Formula	Symmetry	Functional	Remark	Result
Sr2Pd3ZnGe4	P-4m2	optB88-vdW	-	volume of the conventional unit cell 204.5 Å³; number of atoms in the cell 10
Mg4SeTe3	No. 215	r2SCAN meta-GGA	-	volume of the conventional unit cell (8 atoms) 253.4 Å³; volume per atom 31.68 Å³
cesium copper tungsten telluride (CsCuWTe4)	No. 82	r²SCAN+rVV10	-	volume of the conventional unit cell 476.4 Å³; number of formula units Z 2
scandium selenide (Sc3Se5)	No. 2	r²SCAN+rVV10	-	volume of the conventional unit cell 1537 Å³; number of formula units Z 8
Hf4FeNi intermetallic	No. 123	DFT (PBEsol)	-	volume of the conventional unit cell 102.7 Å³; number of atoms in the cell 6; volume per atom 17.12 Å³
Mg2STe3Zn2	No. 8	DFT (PBEsol)	-	volume of the conventional unit cell 444.0 Å³; number of atoms in the cell 16
zinc oxide (ZnO)	No. 216	PBE+D3	-	volume of the conventional unit cell (8 atoms) 98.09 Å³
Ti3Pd intermetallic	No. 223	r2SCAN meta-GGA	-	volume of the conventional unit cell (8 atoms) 129.1 Å³; volume per atom 16.14 Å³
brownmillerite-type Co2O5Sr2	No. 46	rVV10	-	volume of the conventional unit cell 481.0 Å³; number of atoms in the cell 36
tin lead cadmium selenide (Sn2PbCdSe4)	No. 65	r2SCAN meta-GGA	-	volume of the conventional unit cell 426.6 Å³; number of formula units Z 2
ZrNb2MoC4	R-3m	DFT (PBEsol)	-	volume of the conventional unit cell (hexagonal axes) 267.9 Å³; number of atoms in the cell 24; volume per atom 11.16 Å³
V4Mo2MnFe	Pmm2	HSE06 hybrid DFT	-	volume of the conventional unit cell 102.6 Å³; number of formula units Z 1
Ti3Al intermetallic	No. 194	r2SCAN meta-GGA	-	volume of the conventional unit cell (8 atoms) 132.5 Å³
ZrIn2Al intermetallic	No. 139	DFT (PBEsol)	-	volume of the conventional unit cell (Z = 2) 161.3 Å³; volume per atom 20.17 Å³
GeO16Si6Sn	No. 5	DFT (PBEsol)	-	volume of the conventional unit cell 733.4 Å³; number of formula units Z 2
AlAsIn5P3Sb2	No. 6	SG4	-	volume of the conventional unit cell (12 atoms) 333.1 Å³
RbTl3S4	P4/mcc	r²SCAN+rVV10	-	volume of the conventional unit cell 425.9 Å³; number of atoms in the cell 16
Li4MgPd4Ga	Cmmm	r2SCAN meta-GGA	-	volume of the conventional unit cell 291.4 Å³; number of atoms in the cell 20; volume per atom 14.57 Å³
MnCo2Fe3 intermetallic	No. 164	PET-OMat-S (machine-learned potential)	-	volume of the conventional unit cell (Z = 1) 67.31 Å³; volume per atom 11.22 Å³
calcium magnesium germanide (CaMgGe)	No. 186	r2SCAN meta-GGA	-	volume of the conventional unit cell 139.6 Å³; number of formula units Z 2
barium strontium titanium oxide (BaSrTi2O6)	No. 8	PET-OMat-S (machine-learned potential)	-	volume of the conventional unit cell (20 atoms) 258.8 Å³
TiCu2 intermetallic	No. 63	EAM (force field)	doubtful: it relaxed to a cell whose proportions differ from the given one's by over 8%	volume of the conventional unit cell (12 atoms) 166.6 Å³
P-phase NaNbO3	Pbcm	PBE+D3	-	volume of the conventional unit cell (Z = 8) 476.4 Å³; volume per atom 11.91 Å³
BaMgIn3 intermetallic	No. 119	HSE06 hybrid DFT	-	volume of the conventional unit cell 296.0 Å³; number of formula units Z 2; volume per atom 29.60 Å³
CuVO2	C2/m	r²SCAN+U	-	volume of the conventional unit cell (8 atoms) 90.48 Å³; volume per atom 11.31 Å³
yttrium indium scandium telluride (YInSc2Te2)	No. 99	r2SCAN meta-GGA	-	volume of the conventional unit cell 159.0 Å³; number of formula units Z 1; volume per atom 26.50 Å³
CsSrBr3	Pnma	DFT (PBEsol)	-	volume of the conventional unit cell (Z = 4) 791.6 Å³
Ce3LuSSeTe2	No. 6	MACE-MPA-0 (machine-learned potential)	-	volume of the conventional unit cell 217.9 Å³; number of atoms in the cell 8
titanium gallium antimonide (Ti10GaSb6)	No. 162	r2SCAN meta-GGA	-	volume of the conventional unit cell (Z = 1) 312.5 Å³; volume per atom 18.38 Å³
zinc blende GeSi	-	GFN1-xTB (tight binding)	-	volume of the conventional unit cell 185.1 Å³; number of formula units Z 4
AsGaO4	No. 113	r²SCAN+rVV10	-	volume of the conventional unit cell 112.9 Å³; number of atoms in the cell 12; volume per atom 9.410 Å³
thallium indium palladium fluoride (TlInPd2F6)	No. 225	MS0	-	volume of the conventional unit cell (40 atoms) 630.4 Å³